Simulation summary

crystal & space group & case & theory & remark & result \\
\hline
AlPSe$_4$ & No. 112 & electrons as charge carriers & r2SCAN + SOC & - & thermoelectric power (TEP) at 300 K with doping of 1e+18 per cubic centimetre -474 μV/K; thermoelectric power (TEP) at 300 K with doping of 1e+19 per cubic centimetre -279 μV/K; thermoelectric power (TEP) at 300 K with doping of 1e+20 per cubic centimetre -111 μV/K; thermoelectric power (TEP) at 300 K with doping of 1e+21 per cubic centimetre -21 μV/K \\
Ba$_2$Zn$_2$Bi$_2$O & No. 194 & free holes & r2SCAN + SOC & The undoped crystal's own electrons and holes change the coefficient by 10 μV/K or more up to 10¹⁸ per cm³ at 300 K, up to 10¹⁹ at 600 K and up to 10²⁰ at 900 K, and the second set's often at heavier doping and lower temperature too. Those values, of which some even have their sign reversed, hang on the gap, and on giving electrons and holes the same relaxation time. r2SCAN can close a real gap & thermoelectric power (TEP) at 300 K with doping of 1e+18 per cubic centimetre 124 μV/K; thermoelectric power (TEP) at 300 K with doping of 1e+19 per cubic centimetre 85 μV/K; thermoelectric power (TEP) at 300 K with doping of 1e+20 per cubic centimetre 56 μV/K \\
ThTi$_2$O$_6$ & No. 15 & free holes & r2SCAN + SOC & - & thermoelectric power (TEP) at 300 K with doping of 1e+18 per cubic centimetre 746 μV/K; thermoelectric power (TEP) at 300 K with doping of 1e+19 per cubic centimetre 547 μV/K; thermoelectric power (TEP) at 300 K with doping of 1e+20 per cubic centimetre 350 μV/K; thermoelectric power (TEP) at 300 K with doping of 1e+21 per cubic centimetre 162 μV/K \\
Ba$_2$YTaO$_6$ & No. 87 & electrons as charge carriers & r2SCAN + SOC & - & thermoelectric power (TEP) at 300 K with doping of 1e+18 per cubic centimetre -557 μV/K; thermoelectric power (TEP) at 300 K with doping of 1e+19 per cubic centimetre -364 μV/K; thermoelectric power (TEP) at 300 K with doping of 1e+20 per cubic centimetre -196 μV/K; thermoelectric power (TEP) at 300 K with doping of 1e+21 per cubic centimetre -77 μV/K \\
RbSn$_2$Cl$_5$ & No. 140 & free holes & r2SCAN + SOC & - & thermoelectric power (TEP) at 300 K with doping of 1e+18 per cubic centimetre 663 μV/K; thermoelectric power (TEP) at 300 K with doping of 1e+19 per cubic centimetre 465 μV/K; thermoelectric power (TEP) at 300 K with doping of 1e+20 per cubic centimetre 267 μV/K; thermoelectric power (TEP) at 300 K with doping of 1e+21 per cubic centimetre 80 μV/K \\
K$_2$SrCdSb$_2$ & No. 26 & electrons as charge carriers & HSE06 + SOC & - & thermoelectric power (TEP) at 300 K with doping of 1e+18 per cubic centimetre -242 μV/K; thermoelectric power (TEP) at 300 K with doping of 1e+19 per cubic centimetre -91 μV/K; thermoelectric power (TEP) at 300 K with doping of 1e+20 per cubic centimetre -31 μV/K \\
β-zinc tetraborate & - & electrons in the conduction band & HSE06 + SOC & - & thermoelectric power (TEP) at 300 K with doping of 1e+18 per cubic centimetre -442 μV/K; thermoelectric power (TEP) at 300 K with doping of 1e+19 per cubic centimetre -248 μV/K; thermoelectric power (TEP) at 300 K with doping of 1e+20 per cubic centimetre -90 μV/K; thermoelectric power (TEP) at 300 K with doping of 1e+21 per cubic centimetre -25 μV/K \\
K2Zr(IO3)6 & R-3 & holes & HSE06 + SOC & - & thermoelectric power (TEP) at 300 K with doping of 1e+18 per cubic centimetre 666 μV/K; thermoelectric power (TEP) at 300 K with doping of 1e+19 per cubic centimetre 468 μV/K; thermoelectric power (TEP) at 300 K with doping of 1e+20 per cubic centimetre 273 μV/K; thermoelectric power (TEP) at 300 K with doping of 1e+21 per cubic centimetre 98 μV/K \\
δ1-LiZnPO$_4$ & - & electrons as charge carriers & r2SCAN + SOC & - & thermoelectric power (TEP) at 300 K with doping of 1e+18 per cubic centimetre -413 μV/K; thermoelectric power (TEP) at 300 K with doping of 1e+19 per cubic centimetre -221 μV/K; thermoelectric power (TEP) at 300 K with doping of 1e+20 per cubic centimetre -72 μV/K \\
AgAlSe$_2$ & No. 84 & electrons as charge carriers & r2SCAN + SOC & - & thermoelectric power (TEP) at 300 K with doping of 1e+18 per cubic centimetre -447 μV/K; thermoelectric power (TEP) at 300 K with doping of 1e+19 per cubic centimetre -252 μV/K; thermoelectric power (TEP) at 300 K with doping of 1e+20 per cubic centimetre -86 μV/K; thermoelectric power (TEP) at 300 K with doping of 1e+21 per cubic centimetre -51 μV/K \\
Ba$_3$ZrTi$_2$O$_9$ & No. 164 & free holes & r2SCAN + SOC & - & thermoelectric power (TEP) at 300 K with doping of 1e+18 per cubic centimetre 743 μV/K; thermoelectric power (TEP) at 300 K with doping of 1e+19 per cubic centimetre 545 μV/K; thermoelectric power (TEP) at 300 K with doping of 1e+20 per cubic centimetre 349 μV/K; thermoelectric power (TEP) at 300 K with doping of 1e+21 per cubic centimetre 163 μV/K \\
K$_4$P$_3$ & No. 63 & electrons as charge carriers & HSE06 + SOC & - & thermoelectric power (TEP) at 300 K with doping of 1e+18 per cubic centimetre 0 μV/K; thermoelectric power (TEP) at 300 K with doping of 1e+19 per cubic centimetre 0 μV/K; thermoelectric power (TEP) at 300 K with doping of 1e+20 per cubic centimetre 0 μV/K; thermoelectric power (TEP) at 300 K with doping of 1e+21 per cubic centimetre 2 μV/K \\
Ag2CdSiTe3S & Cm & holes & HSE06 + SOC & - & thermoelectric power (TEP) at 300 K with doping of 1e+18 per cubic centimetre 472 μV/K; thermoelectric power (TEP) at 300 K with doping of 1e+19 per cubic centimetre 281 μV/K; thermoelectric power (TEP) at 300 K with doping of 1e+20 per cubic centimetre 126 μV/K; thermoelectric power (TEP) at 300 K with doping of 1e+21 per cubic centimetre 50 μV/K \\
Hf$_2$ZrNiPd$_3$As$_4$ & No. 6 & electrons as charge carriers & HSE06 + SOC & - & thermoelectric power (TEP) at 300 K with doping of 1e+18 per cubic centimetre -8 μV/K; thermoelectric power (TEP) at 300 K with doping of 1e+19 per cubic centimetre -8 μV/K; thermoelectric power (TEP) at 300 K with doping of 1e+20 per cubic centimetre -10 μV/K; thermoelectric power (TEP) at 300 K with doping of 1e+21 per cubic centimetre -21 μV/K \\
BaPdTe & No. 109 & electrons as charge carriers & HSE06 + SOC & - & thermoelectric power (TEP) at 300 K with doping of 1e+18 per cubic centimetre -661 μV/K; thermoelectric power (TEP) at 300 K with doping of 1e+19 per cubic centimetre -464 μV/K; thermoelectric power (TEP) at 300 K with doping of 1e+20 per cubic centimetre -273 μV/K; thermoelectric power (TEP) at 300 K with doping of 1e+21 per cubic centimetre -115 μV/K \\
PbSe & P63mc & electrons & HSE06 + SOC & - & thermoelectric power (TEP) at 300 K with doping of 1e+18 per cubic centimetre -172 μV/K; thermoelectric power (TEP) at 300 K with doping of 1e+19 per cubic centimetre -240 μV/K; thermoelectric power (TEP) at 300 K with doping of 1e+20 per cubic centimetre -92 μV/K; thermoelectric power (TEP) at 300 K with doping of 1e+21 per cubic centimetre -25 μV/K \\